formula & functional & unit cell volume (Z = 8) [Å³] \\
\hline
cubic Laves phase Co$_2$Y & DFT (PBEsol) & 350.8 \\